Cs$_2$ZrI$_4$Br$_2$ (C2/m, no. 12) was studied in r2SCAN+rVV10, where its computed band gap E$_g$ equals 2.25 eV.